CaLaMgAl in F-43m, cubic by r²SCAN => Fermi-level DOS projected onto Ca 3d orbitals (per eV per Ca atom) 0.41, Fermi-level DOS projected onto La 5d orbitals (per eV per La atom) 0.74, Fermi-level DOS projected onto La 4f orbitals (per eV per La atom) 0.082, Fermi-level DOS projected onto Al 3p orbitals (per eV per Al atom) 0.14
Ca₂Pt₄CuP₃ in P-4m2, tetragonal by r²SCAN => ⟨V_Bader⟩(Ca) 12.8 Å³, ⟨V_Bader⟩(Pt) 21.2 Å³, ⟨V_Bader⟩(Cu) 12.6 Å³, ⟨V_Bader⟩(P) 16.0 Å³
LaPdAs in P6₃/mmc, hexagonal by r²SCAN => density of states at the Fermi level 0.11 per eV per atom
Hf5VSb2 in I4/mcm by r²SCAN => abs(CQ) for Sb 196 MHz, max. NQR freq. (Sb) 53.4 MHz
ScZr4As5 in Immm by r²SCAN => absorption cross section per unit volume of a small sphere in water from 400 to 700 nm 15 μm²/μm³, absorption cross section per unit volume of a small sphere in water from 700 to 1350 nm 12 μm²/μm³
Rb₂Nb₆VCl₁₈ in R-3, rhombohedral, (11-20) surface, a half layer of Cl termination above 2 Cl, Cl, Nb, a half layer of Cl and NbCl, from the bulk band edges by r2SCAN+U => surface electron affinity (EA) 4.3 eV
BaGeV₂O₈ in P-3, trigonal by r²SCAN => first-neighbor distance r(V–O) 1.65 Å, first-neighbor distance r(Ge–O) 1.87 Å, first-neighbor distance r(Ba–O) 2.90 Å
BaCaIrAgN in Imma, orthorhombic by GGA-PBEsol => speed of sound (longitudinal, polycrystalline) 4.047 km/s, vt (polycrystal) 2.218 km/s, ΘD (elastic) 264.3 K
FrAuThTe3 in Cmcm by r2SCAN+rVV10 => E above hull 0.0 meV atom⁻¹, ρ 7.72 g cm⁻³, ΔHf (incl. SOC) -1.158 eV atom⁻¹
CaCu3Ge in Cmcm by r²SCAN => ⟨V_Bader⟩(Ca) 13.5 Å³, ⟨V_Bader⟩(Cu) 16.2 Å³, ⟨V_Bader⟩(Ge) 21.6 Å³
Ca4Bi6O13 in Amm2, holes by r2SCAN + spin-orbit coupling => Seebeck coefficient α for a doping density of 1e+18/cm³ at 600 K 695 μV K⁻¹, Seebeck coefficient α for a doping density of 1e+19/cm³ at 600 K 497 μV K⁻¹, Seebeck coefficient α for a doping density of 1e+20/cm³ at 600 K 304 μV K⁻¹, Seebeck coefficient α for a doping density of 1e+21/cm³ at 600 K 133 μV K⁻¹
Rb₆Pd₂O₅ in Cm, monoclinic by r²SCAN => me* 4.40 m₀
IrIn₃ in Pnma, orthorhombic, (011) surface, In termination above Ir by r²SCAN => WF 3.9 eV
KNiO2 in P-1 by r²SCAN => ΔEf -1.3 eV atom⁻¹
YCu2ScO2Se2 in P4mm, holes by HSE06 + spin-orbit coupling => largest ratio of power factor to scattering time at 300 K with a thermopower of at least 100 μV/K in magnitude 26 ×10¹⁰ W/(m K² s)
TlFe₂Br₆Cl₂ in P-3, trigonal by r2SCAN+U+rVV10 => me* (DOS) 0.34 m₀, electron effective density of states (Nc) at 300 K 5.1e+18 per cm³, separation between the lowest conduction band and the next one of the same spin 4.46 eV, energy distance to the bottom of the conduction band of opposite spin 1.10 eV, valence-band hole effective mass 13 m₀, hole density-of-states effective mass 11 m₀
film of fcc Au(111) on orthorhombic ZnSb(100), lattice match 3 by r2SCAN+rVV10 => closest atomic contact across the interface 2.54 Å, interface dipole (ID) 0.500 eV
Ca₂Ga₂O₅ in Ima2, orthorhombic by r²SCAN => average partial charge on calcium by Bader partitioning 1.59 e, average partial charge on gallium by Bader partitioning 1.94 e, average partial charge on oxygen by Bader partitioning -1.41 e
Sr(H2PO2)2 in C2/c by r2SCAN+rVV10 shifted to the HSE06 gap => threshold energy for direct absorption of 1 per micrometer 7.14 eV, theoretical absorption onset relative to the band gap 0.12 eV, threshold energy for direct absorption of 10 per micrometer 7.55 eV, direct optical absorption coefficient α at λ = 589 nm 0.00 per μm, ideal solar conversion efficiency of a 0.5 micron thick PV cell without phonon-assisted absorption 0.0 %
VN contact on BP(001) by r2SCAN with HSE06 band edges (remark: this method failed a lab check: a barrier's change between two contacts on one III–V crystal; this method failed a lab check: a barrier's change between two nitrides or other such compounds on Si or Ge) => n-type Schottky barrier 1.26 eV, p-type Schottky barrier 0.69 eV
Li2CaNiF6 in R3 by HSE06 => theoretical band gap Eg 6.6 eV
YSe in P6₃/mmc, hexagonal by r²SCAN => density of states at the Fermi level 0.29 per eV per atom
TaNbCo₂ in P2₁/m, monoclinic by r²SCAN => C46 4.0 GPa
CuIn₅Se₈ in C2, monoclinic by r2SCAN+rVV10 => bulk modulus B0 36 GPa
CaCoC₂ in Amm2, orthorhombic, (101) surface by r²SCAN => surface energy per unit area 1.4 J m⁻²
C17H17BrO4 in P-1 by HSE06 => theoretical min. direct gap 4.24 eV, theoretical fundamental gap including spin–orbit effects 4.22 eV
Sr₂Ge₃O₈ in C2/m, monoclinic, holes by r2SCAN + spin-orbit coupling => Seebeck coefficient α for a doping density of 1e+18/cm³ at 600 K 812 μV K⁻¹, Seebeck coefficient α for a doping density of 1e+19/cm³ at 600 K 613 μV K⁻¹, Seebeck coefficient α for a doping density of 1e+20/cm³ at 600 K 415 μV K⁻¹, Seebeck coefficient α for a doping density of 1e+21/cm³ at 600 K 215 μV K⁻¹
TlPdRhF₆ in P312, trigonal by r²SCAN => antiferromagnetic transition temperature 3.6 K, mean-field critical temperature 4.6 K, Weiss temperature -0.83 K, spin-wave bandwidth 1.4 meV, fastest spin-wave speed 0.64 km/s, velocity of the slowest spin waves 0.44 km/s
SrAl2O4 in P63 by r²SCAN => E above hull 7 meV atom⁻¹, cohesive energy 6.22 eV atom⁻¹, ρ 3.55 g cm⁻³
KBC₉N₃F₅ in P2₁/c, monoclinic by r²SCAN => me* (DOS) 1.4 m₀, electron effective density of states (Nc) at 300 K 4.2e+19 per cm³, CB1–CB2 separation 0.07 eV, hole density-of-states effective mass 18 m₀, effective density of states in the valence band at 300 K 1.9e+21 per cm³, VB1–VB2 splitting 0.00 eV
YWN₃ in R3c, rhombohedral, neutral W-on-Y antisite, 40-atom cell, from the pure elements by GGA-PBEsol => formation energy E_f 5.2 eV
YAlO₂S in P4mm, tetragonal, -1.2% biaxial strain in the (001) plane by GGA-PBEsol => theoretical smallest valence-to-conduction band gap at the same k-point 3.399 eV